According to r²SCAN, Gd2Pd3Pt3 (Im-3m) has a volume of the conventional unit cell (32 atoms) of 559.0 Å³.